compound, space group, system, functional, Gd isomer shift relative to the SmPd3 source [mm/s], Gd quadrupole interaction eQV_zz [mm/s], electric field gradient Vzz at Gd [×10²¹ V/m²], quadrupole asymmetry parameter for gadolinium
GdZnIn, "P6_3/mmc, no. 194", Mössbauer hyperfine parameters of 155Gd, DFT-r2SCAN, 0.51, -2.94, -6.68, 0.00
Gd6Zn23, Fm-3m, 155Gd Mössbauer spectrum, DFT-r2SCAN, 0.41, 7.11, 16.1, 0.03
K2GdF5, "Pnma, no. 62", Mössbauer hyperfine parameters of 155Gd, DFT-r2SCAN, 0.58, -4.72, -10.7, 0.49
Gd2(SO4)3, "R-3c, no. 167", Mössbauer hyperfine parameters of 155Gd, DFT-r2SCAN, 0.60, 1.23, 2.80, 0.00